Calculations on R8 Ge with PW91 yield a cell volume V (hexagonal axes) of 524.3 Å³ and a number of atoms in the cell of 24.
With EAM (force field), we obtain for MoPt₅Cu₄ [P4/mmm, no. 123] a volume of the unit cell (10 atoms) of 134.1 Å³.